Gd3MoO7 in P2_12_12_1, at T = 300 K
functional: r2SCAN+U
κL,a: 1.5 W/m-K
lattice thermal conductivity κl in the b direction: 2.0 W/m-K
κph ∥ c: 1.7 W/m-K

Sr5CaSe6 in C2/m, at T = 300 K
functional: r2SCAN+rVV10
κL: 8.7 W/m-K
κ_lat without phonon-isotope scattering: 9.0 W/m-K
lattice thermal conductivity of a polycrystal with 100 nm grains: 5.6 W/m-K
lattice thermal diffusivity αL: 6.4 mm²/s
CV/V: 1.35 MJ/(m³ K)
heat-capacity-weighted anharmonic phonon linewidth as a percentage of frequency: 0.74

HfP2S6 in P42/m, at 300 K
functional: r2SCAN meta-GGA
κL,a: 1.5 W/m-K
lattice thermal conductivity κl in the b direction: 1.5 W/m-K
κph ∥ c: 1.2 W/m-K

Ba2Zr7O16 in R-3, at 600 K
functional: r2SCAN meta-GGA
κL: 2.8 W/m-K
κ_lat without phonon-isotope scattering: 2.8 W/m-K
lattice thermal conductivity of a polycrystal with 100 nm grains: 2.4 W/m-K
lattice thermal diffusivity αL: 0.96 mm²/s
CV/V: 2.94 MJ/(m³ K)
heat-capacity-weighted anharmonic phonon linewidth as a percentage of frequency: 5.6

σ-Ni2P2O7 in P21/c, at 300 K
functional: r2SCAN+U
κL,a: 3.8 W/m-K
lattice thermal conductivity κl in the b direction: 3.5 W/m-K
κph ∥ c: 3.2 W/m-K

beta-trisilicon tetranitride, at T = 600 K
functional: r2SCAN meta-GGA
κL: 79 W/m-K
κ_lat without phonon-isotope scattering: 80 W/m-K
lattice thermal conductivity of a polycrystal with 100 nm grains: 41 W/m-K
lattice thermal diffusivity αL: 24 mm²/s
CV/V: 3.25 MJ/(m³ K)
heat-capacity-weighted anharmonic phonon linewidth as a percentage of frequency: 0.48

HoOCl (holmium oxide chloride) in P4/nmm, at T = 300 K
functional: r2SCAN meta-GGA
κL,a: 7.1 W/m-K
lattice thermal conductivity κl in the b direction: 7.1 W/m-K
κph ∥ c: 1.4 W/m-K

Ba3CrNb2O9 in P-3m1, at 600 K
functional: r2SCAN+U
remark: metallic, and in good metals electrons carry most of the heat; the lattice part leaves out scattering by electrons, so may be too high
κL: 4.6 W/m-K
κ_lat without phonon-isotope scattering: 4.6 W/m-K
lattice thermal conductivity of a polycrystal with 100 nm grains: 3.4 W/m-K
lattice thermal diffusivity αL: 1.6 mm²/s
CV/V: 2.94 MJ/(m³ K)
heat-capacity-weighted anharmonic phonon linewidth as a percentage of frequency: 3.6

MgPd2PtO6 in Cmmm, at T = 300 K
functional: r2SCAN meta-GGA
κL,a: 28 W/m-K
lattice thermal conductivity κl in the b direction: 21 W/m-K
κph ∥ c: 27 W/m-K

BaSrMnO4 in I4mm, at T = 600 K
functional: r2SCAN+U
κL: 3.3 W/m-K
κ_lat without phonon-isotope scattering: 3.3 W/m-K
lattice thermal conductivity of a polycrystal with 100 nm grains: 2.7 W/m-K
lattice thermal diffusivity αL: 1.2 mm²/s
CV/V: 2.86 MJ/(m³ K)
heat-capacity-weighted anharmonic phonon linewidth as a percentage of frequency: 5.1

NdMn2O5 in Pbam, at T = 300 K
functional: r2SCAN+U
κL,a: 10 W/m-K
lattice thermal conductivity κl in the b direction: 14 W/m-K
κph ∥ c: 16 W/m-K

Sr6SeS5 in C2/m, at T = 300 K
functional: r2SCAN+rVV10
κL: 8.3 W/m-K
κ_lat without phonon-isotope scattering: 8.4 W/m-K
lattice thermal conductivity of a polycrystal with 100 nm grains: 4.5 W/m-K
lattice thermal diffusivity αL: 5.9 mm²/s
CV/V: 1.42 MJ/(m³ K)
heat-capacity-weighted anharmonic phonon linewidth as a percentage of frequency: 1.0

zinc-blende indium monophosphide, at T = 600 K
functional: r2SCAN+rVV10
κL: 25 W/m-K
κ_lat without phonon-isotope scattering: 25 W/m-K
lattice thermal conductivity of a polycrystal with 100 nm grains: 8.9 W/m-K
lattice thermal diffusivity αL: 16 mm²/s
CV/V: 1.58 MJ/(m³ K)
heat-capacity-weighted anharmonic phonon linewidth as a percentage of frequency: 0.86

Mg3MoN4 in C2/m, at T = 600 K
functional: r2SCAN meta-GGA
κL: 8.1 W/m-K
κ_lat without phonon-isotope scattering: 8.2 W/m-K
lattice thermal conductivity of a polycrystal with 100 nm grains: 5.5 W/m-K
lattice thermal diffusivity αL: 2.6 mm²/s
CV/V: 3.08 MJ/(m³ K)
heat-capacity-weighted anharmonic phonon linewidth as a percentage of frequency: 2.7

Ti2Pd2InSb in I-42d, at T = 600 K
functional: r2SCAN meta-GGA
κL,a: 5.7 W/m-K
lattice thermal conductivity κl in the b direction: 5.7 W/m-K
κph ∥ c: 5.5 W/m-K

In5P3S3 in Pmm2, at T = 300 K
functional: r2SCAN+rVV10
κL,a: 8.9 W/m-K
lattice thermal conductivity κl in the b direction: 3.6 W/m-K
κph ∥ c: 4.8 W/m-K

Lu2Ti2O7 (lutetium dititanate) in C2/m, at T = 300 K
functional: r2SCAN meta-GGA
κL,a: 5.9 W/m-K
lattice thermal conductivity κl in the b direction: 5.5 W/m-K
κph ∥ c: 5.7 W/m-K

AgCrTe2 in R3m, at T = 300 K
functional: r2SCAN+rVV10
κL,a: 1.5 W/m-K
lattice thermal conductivity κl in the b direction: 1.5 W/m-K
κph ∥ c: 1.0 W/m-K

WMo3Se2S6 in P-6m2, at T = 300 K
functional: r2SCAN+rVV10
κL: 68 W/m-K
κ_lat without phonon-isotope scattering: 84 W/m-K
lattice thermal conductivity of a polycrystal with 100 nm grains: 24 W/m-K
lattice thermal diffusivity αL: 36 mm²/s
CV/V: 1.91 MJ/(m³ K)
heat-capacity-weighted anharmonic phonon linewidth as a percentage of frequency: 0.21

ilmenite-type NiMnO3 in R-3, at T = 600 K
functional: r2SCAN+U
κL: 11 W/m-K
κ_lat without phonon-isotope scattering: 11 W/m-K
lattice thermal conductivity of a polycrystal with 100 nm grains: 7.0 W/m-K
lattice thermal diffusivity αL: 2.7 mm²/s
CV/V: 3.99 MJ/(m³ K)
heat-capacity-weighted anharmonic phonon linewidth as a percentage of frequency: 1.8

beta-MoB2 in R-3m, at 600 K
functional: r2SCAN meta-GGA
remark: metallic, and in good metals electrons carry most of the heat; by r2SCAN, their part is 74 W/(m K) at 300 K; the lattice part leaves out scattering by electrons, so may be too high
κL,a: 35 W/m-K
lattice thermal conductivity κl in the b direction: 35 W/m-K
κph ∥ c: 28 W/m-K

CaCd2P2 in P-3m1, at T = 300 K
functional: r2SCAN meta-GGA
κL: 3.5 W/m-K
κ_lat without phonon-isotope scattering: 3.5 W/m-K
lattice thermal conductivity of a polycrystal with 100 nm grains: 2.0 W/m-K
lattice thermal diffusivity αL: 2.0 mm²/s
CV/V: 1.73 MJ/(m³ K)
heat-capacity-weighted anharmonic phonon linewidth as a percentage of frequency: 2.4

Mg2MnSnO6 in R3, at T = 600 K
functional: r2SCAN+U
κL: 6.3 W/m-K
κ_lat without phonon-isotope scattering: 6.3 W/m-K
lattice thermal conductivity of a polycrystal with 100 nm grains: 4.4 W/m-K
lattice thermal diffusivity αL: 1.7 mm²/s
CV/V: 3.69 MJ/(m³ K)
heat-capacity-weighted anharmonic phonon linewidth as a percentage of frequency: 2.4

CsAsOF4 in P21/c, at 300 K
functional: r2SCAN meta-GGA
κL: 0.53 W/m-K
κ_lat without phonon-isotope scattering: 0.53 W/m-K
lattice thermal conductivity of a polycrystal with 100 nm grains: 0.50 W/m-K
lattice thermal diffusivity αL: 0.27 mm²/s
CV/V: 1.93 MJ/(m³ K)
heat-capacity-weighted anharmonic phonon linewidth as a percentage of frequency: 6.3

Ge4TeSe3 in R3m, at 300 K
functional: r2SCAN+rVV10
κL,a: 2.4 W/m-K
lattice thermal conductivity κl in the b direction: 2.4 W/m-K
κph ∥ c: 1.7 W/m-K

IrO2F in Cc, at T = 300 K
functional: r2SCAN meta-GGA
remark: metallic, and in good metals electrons carry most of the heat; the lattice part leaves out scattering by electrons, so may be too high
κL: 21 W/m-K
κ_lat without phonon-isotope scattering: 21 W/m-K
lattice thermal conductivity of a polycrystal with 100 nm grains: 12 W/m-K
lattice thermal diffusivity αL: 7.7 mm²/s
CV/V: 2.73 MJ/(m³ K)
heat-capacity-weighted anharmonic phonon linewidth as a percentage of frequency: 1.2

ZnMnP2O7 in P2_1/c, at T = 600 K
functional: r2SCAN+U
κL,a: 2.1 W/m-K
lattice thermal conductivity κl in the b direction: 1.8 W/m-K
κph ∥ c: 1.9 W/m-K

BiIn2GaS6 in P21/m, at 300 K
functional: r2SCAN+rVV10
κL,a: 1.3 W/m-K
lattice thermal conductivity κl in the b direction: 3.6 W/m-K
κph ∥ c: 1.4 W/m-K

HoSeF in Pnma, at 300 K
functional: r2SCAN meta-GGA
κL: 4.4 W/m-K
κ_lat without phonon-isotope scattering: 4.4 W/m-K
lattice thermal conductivity of a polycrystal with 100 nm grains: 3.2 W/m-K
lattice thermal diffusivity αL: 2.4 mm²/s
CV/V: 1.82 MJ/(m³ K)
heat-capacity-weighted anharmonic phonon linewidth as a percentage of frequency: 2.5

ZnTi(BO3)2 in P2_1/c, at T = 600 K
functional: r2SCAN meta-GGA
κL: 2.1 W/m-K
κ_lat without phonon-isotope scattering: 2.1 W/m-K
lattice thermal conductivity of a polycrystal with 100 nm grains: 2.0 W/m-K
lattice thermal diffusivity αL: 0.56 mm²/s
CV/V: 3.75 MJ/(m³ K)
heat-capacity-weighted anharmonic phonon linewidth as a percentage of frequency: 6.4

ZnNiAl4O8 in R3m, at 300 K
functional: r2SCAN+U
κL: 5.3 W/m-K
κ_lat without phonon-isotope scattering: 5.3 W/m-K
lattice thermal conductivity of a polycrystal with 100 nm grains: 4.4 W/m-K
lattice thermal diffusivity αL: 1.8 mm²/s
CV/V: 3.00 MJ/(m³ K)
heat-capacity-weighted anharmonic phonon linewidth as a percentage of frequency: 2.4

chalcopyrite magnesium silicon diphosphide, at T = 600 K
functional: r2SCAN meta-GGA
κL,a: 12 W/m-K
lattice thermal conductivity κl in the b direction: 12 W/m-K
κph ∥ c: 12 W/m-K